Simulation summary

Q: What does revTPSS give for MnB4 (manganese tetraboride) (P21/c, #14)?
A: The volume of the conventional unit cell (Z = 4) is 141.6 Å³.

Task: estimate the DFT-PBEsol result for RuIrGeSi (P4mm).
Answer: volume of the conventional unit cell (Z = 1) 53.54 Å³ and volume per atom 13.39 Å³

Q: What does r2SCAN+D3(BJ)-ATM give for In4PSb3 (P-4m2, #115)?
A: The volume of the conventional unit cell (8 atoms) is 257.8 Å³.

Task: estimate the DFT-r2SCAN result for UBC (uranium boron carbide) (Cmcm, #63).
Answer: volume of the conventional unit cell (Z = 4) 145.8 Å³ and volume per atom 12.15 Å³

Q: What does Stillinger-Weber (force field) give for Zn8S7Se (P3m1, #156)?
A: The volume of the conventional unit cell is 322.9 Å³, the number of atoms in the cell is 16 and the volume per atom is 20.18 Å³.

Q: What does AM05 give for HgMg3S2Se2 (Cmm2, #35)?
A: The volume of the conventional unit cell is 405.7 Å³, the number of atoms in the cell is 16 and the volume per atom is 25.36 Å³.

Task: estimate the DFT-PBEsol result for indium silver oxide (In3Ag5O4) (Pm, #6).
Answer: volume of the conventional unit cell (12 atoms) 207.8 Å³ and volume per atom 17.32 Å³

Q: What does DFT-r2SCAN give for Cu2STe (P-4m2, #115)?
A: The volume of the conventional unit cell is 82.60 Å³ and the number of atoms in the cell is 4.

Q: What does DFT-r2SCAN give for intermetallic La2Fe3Sn5 (I-42m, #121)?
A: The volume of the conventional unit cell (40 atoms) is 905.2 Å³ and the volume per atom is 22.63 Å³.

Task: estimate the DFT-PBEsol result for calcium magnesium selenide (Ca2MgSe3) (P-3m1, #164).
Answer: volume of the conventional unit cell (Z = 1) 141.2 Å³

Q: What does DFT-r2SCAN give for Ca2Pd6SiP (Pmmn, #59)?
A: The volume of the conventional unit cell (Z = 2) is 373.2 Å³ and the volume per atom is 18.66 Å³.

Task: estimate the HSE12s+SOC result for Ti2Ru3PtAl2 (P4/mmm).
Answer: volume of the conventional unit cell 110.8 Å³ and number of atoms in the cell 8

Task: estimate the PET-OMat-S (machine-learned potential) result for intermetallic Ti2Co3Al3 (P-4m2, #115).
Answer: volume of the conventional unit cell (Z = 1) 106.8 Å³

Q: What does DFT-HSE06 give for Mn2CrS3 (C2/c)?
A: The volume of the conventional unit cell is 418.1 Å³, the number of formula units Z is 4 and the volume per atom is 17.42 Å³.

Task: estimate the vdW-DF result for Cu2V2O7 (copper divanadate) (C2/m, #12) (remark: doubtful: it relaxed to a cell whose proportions differ from the given one's by over 8%).
Answer: volume of the conventional unit cell (Z = 2) 311.0 Å³

Task: estimate the AM05+U result for SrMg2Ti2O7 (Imm2) (remark: doubtful).
Answer: volume of the conventional unit cell (Z = 2) 268.8 Å³